DFT results

DFT-LDA gives InSb (space group Pmmn, #59) a unit cell volume (4 atoms) of 106.0 Å³. DFT (PBEsol) gives In3GaPAs3 (space group R3m, #160) a unit cell volume (hexagonal axes) of 627.1 Å³, a number of formula units Z of 3 and a volume per atom of 26.13 Å³. PET-OMAD-S (machine-learned potential) gives Mg6Bi2N (space group Fm-3m, #225) a unit cell volume (36 atoms) of 726.7 Å³. r2SCAN meta-GGA gives Th4Ge3Se (space group I4/mmm) a unit cell volume (Z = 2) of 445.9 Å³ and a volume per atom of 27.87 Å³. DFT (PBEsol) gives Ti3Mo2B4C4 (space group R-3m) a unit cell volume (hexagonal axes, 39 atoms) of 356.1 Å³ and a volume per atom of 9.130 Å³. DFT-LDA gives MgY2ZrN4 (space group I-42m, #121) a unit cell volume (16 atoms) of 251.6 Å³. EAM (force field) gives Pd2Pt2Cu (space group Cmcm, #63) a unit cell volume of 281.0 Å³ and a number of atoms in the cell of 20. HSE06 hybrid DFT gives SrNiO3 (space group P63mc, #186) a unit cell volume of 120.6 Å³ and a number of atoms in the cell of 10. PET-OMat-S (machine-learned potential) predicts that Cr2Co3 (space group I4/mmm, #139) has a unit cell volume of 107.8 Å³ and a number of atoms in the cell of 10. r2SCAN meta-GGA gives Na2CaPbO4 (space group P2/c, #13) a unit cell volume of 209.3 Å³, a number of formula units Z of 2 and a volume per atom of 13.08 Å³. r2SCAN meta-GGA gives Ba2Mn2S5 (space group C2/m, #12) a unit cell volume of 438.7 Å³ and a number of atoms in the cell of 18. HSE06 hybrid DFT gives La4FeSb2S10 (space group Pbcm, #57) a unit cell volume of 1537 Å³, a number of atoms in the cell of 68 and a volume per atom of 22.61 Å³.